First-principles data

formula, symmetry, method, result, lab value
NdN, "P63mc, no. 186", DFT-PBE, density ρ 6.50 g/cm³; formation energy ΔE_cp relative to the most competing phases 47 meV atom⁻¹, "NdN (cubic, Fm-3m): density 7.69 g/cm³ (theoretical density)"
ScSiTe3, "R-3, no. 148", r2SCAN+rVV10, density ρ 4.94 g/cm³; formation energy ΔE_cp relative to the most competing phases -47 meV atom⁻¹; cohesive energy 4.09 eV/atom, -
Ta2CSe2, "P-3m1, no. 164", r2SCAN+rVV10, density ρ 10.22 g/cm³; formation energy ΔE_cp relative to the most competing phases -68 meV atom⁻¹; cohesive energy 6.88 eV/atom; electronic DOS g(E_F) 0.16 per eV per atom, -
AlGe3Si6, "Imm2, no. 44", DFT-r2SCAN, density ρ 3.22 g/cm³; formation energy ΔE_cp relative to the most competing phases 45 meV atom⁻¹; cohesive energy 4.28 eV/atom; electronic DOS g(E_F) 0.09 per eV per atom, -
CaY2Po3, "P-3m1, no. 164", DFT-PBEsol, density ρ 7.44 g/cm³; electronic DOS g(E_F) 0.46 per eV per atom, -
Tl2PbSnF6, "R3, no. 146", r2SCAN+rVV10, density ρ 7.38 g/cm³; formation energy ΔE_cp relative to the most competing phases 42 meV atom⁻¹; cohesive energy 3.90 eV/atom, -
LiFeO2, "C2/m, no. 12", r2SCAN+U, density ρ 4.38 g/cm³; formation energy ΔE_cp relative to the most competing phases 7 meV atom⁻¹, "LiFeO2 (cubic, Fm-3m): density 4.368 g/cm³ (single crystal)"
Co3MnO4, Pmn21, r2SCAN+U, density ρ 5.01 g/cm³; formation energy ΔE_cp relative to the most competing phases 8 meV atom⁻¹, -
BaSrNI, "R-3m, no. 166", r2SCAN+rVV10, density ρ 5.27 g/cm³; formation energy ΔE_cp relative to the most competing phases 8 meV atom⁻¹; cohesive energy 3.93 eV/atom, -
MnNb2O7, "C2/c, no. 15", r2SCAN+U, density ρ 5.30 g/cm³; formation energy ΔE_cp relative to the most competing phases 46 meV atom⁻¹, -
L21 HfPd2Al, -, DFT-PBEsol, density ρ 10.87 g/cm³; ⟨d_NN⟩ 2.749 Å; a-axis length 6.347 Å; average distance from the Pd site to its 8 nearest neighbors 2.749 Å, "a = 6.376 Å (L2_1 Heusler, polycrystal, powder XRD)"
Al(OH)3, "R3c, no. 161", DFT-r2SCAN, density ρ 2.70 g/cm³; formation energy ΔE_cp relative to the most competing phases 25 meV atom⁻¹; cohesive energy 4.59 eV/atom, "Al(OH)3 (P21/c): cohesive energy 716.42 kcal/mol, or 4.4381 eV per atom (enthalpy of atomisation at 298.15 K); Al(OH)3 (monoclinic, P21/c): density 2.42 g/cm³ (298 K)"
CuCrS2, R3m, r2SCAN+rVV10, density ρ 4.62 g/cm³; formation energy ΔE_cp relative to the most competing phases 14 meV atom⁻¹; cohesive energy 4.28 eV/atom, -
Y2AsTe, P63/mmc, DFT-r2SCAN, density ρ 5.84 g/cm³; formation energy ΔE_cp relative to the most competing phases -30 meV atom⁻¹; cohesive energy 5.11 eV/atom; electronic DOS g(E_F) 0.45 per eV per atom, -
NaAuTe, P63/mmc, DFT-r2SCAN, density ρ 7.22 g/cm³; formation energy ΔE_cp relative to the most competing phases 13 meV atom⁻¹; cohesive energy 2.87 eV/atom; electronic DOS g(E_F) 0.03 per eV per atom, -
SrV2O6, "C2/m, no. 12", DFT-r2SCAN, density ρ 3.43 g/cm³; formation energy ΔE_cp relative to the most competing phases 18 meV atom⁻¹; cohesive energy 5.93 eV/atom, -
Na2LiAuTe2, "Pmc21, no. 26", r2SCAN+rVV10, density ρ 5.62 g/cm³; formation energy ΔE_cp relative to the most competing phases 25 meV atom⁻¹; cohesive energy 2.97 eV/atom, -
Zr3F11, "C2, no. 5", DFT-r2SCAN, density ρ 4.37 g/cm³; cohesive energy 5.81 eV/atom, -
ZrTi2Nb, "Fm-3m, no. 225", DFT-PBE, density ρ 6.24 g/cm³; cohesive energy 5.83 eV/atom; electronic DOS g(E_F) 2.10 per eV per atom, -
TiNbVTaO8, "Pm, no. 6", DFT-r2SCAN, density ρ 6.146 g/cm³; ⟨d_NN⟩ 1.930 Å; a-axis length 4.690 Å; unit cell dimension b 3.043 Å; cell length c 9.478 Å; lattice parameter β (conventional cell) 90.64 deg, -
Th2N2S, "P-3m1, no. 164", DFT-r2SCAN, density ρ 8.96 g/cm³; formation energy ΔE_cp relative to the most competing phases -294 meV atom⁻¹; cohesive energy 7.16 eV/atom, "density 9.04 g/cm³ (Ce2O2S type, X-ray density, X-ray diffraction)"
Ni2Si, "C2/m, no. 12", DFT-r2SCAN, density ρ 7.55 g/cm³; formation energy ΔE_cp relative to the most competing phases 29 meV atom⁻¹; cohesive energy 5.16 eV/atom; electronic DOS g(E_F) 0.48 per eV per atom, Ni2Si (Pnma): density 7.4 g/cm³ (300 K)
cassiterite (SnO2), -, r2SCAN+rVV10, density ρ 6.95 g/cm³; formation energy ΔE_cp relative to the most competing phases -549 meV atom⁻¹; cohesive energy 5.01 eV/atom, "density 6950 kg/m³ (tetragonal, 293 K), cohesive energy 4.77 eV per atom (tetragonal, atomization enthalpy at 298 K, thermochemical cycle)"
YPd, "Pm-3m, no. 221", DFT-r2SCAN, density ρ 7.58 g/cm³; formation energy ΔE_cp relative to the most competing phases 34 meV atom⁻¹; cohesive energy 5.00 eV/atom; electronic DOS g(E_F) 0.56 per eV per atom, -
CdFe2S4, "I-4, no. 82", DFT-r2SCAN, density ρ 3.70 g/cm³; cohesive energy 3.76 eV/atom, -
LuOCl, "R-3m, no. 166", r2SCAN+rVV10, density ρ 6.92 g/cm³, -
Zr4Ti3GeO16, "P1, no. 1", DFT-r2SCAN, density ρ 5.37 g/cm³; cohesive energy 6.92 eV/atom, -
Sr2CuTeO6, "I4/m, no. 87", DFT-r2SCAN, density ρ 6.12 g/cm³; cohesive energy 4.71 eV/atom, -
Ba2InTaO6, "R-3m, no. 166", DFT-r2SCAN, density ρ 7.69 g/cm³; formation energy ΔE_cp relative to the most competing phases 39 meV atom⁻¹; cohesive energy 6.09 eV/atom, -
La3AsS3, "Cc, no. 9", r2SCAN+rVV10, density ρ 5.67 g/cm³; formation energy ΔE_cp relative to the most competing phases -10 meV atom⁻¹; cohesive energy 5.92 eV/atom, -
Ba3La2Si3, P63/mcm, DFT-r2SCAN, density ρ 4.61 g/cm³; cohesive energy 3.93 eV/atom; electronic DOS g(E_F) 0.17 per eV per atom, -
delafossite CuCoO2, "R-3m, no. 166", DFT-r2SCAN, density ρ 6.56 g/cm³; formation energy ΔE_cp relative to the most competing phases -57 meV atom⁻¹; cohesive energy 4.69 eV/atom, -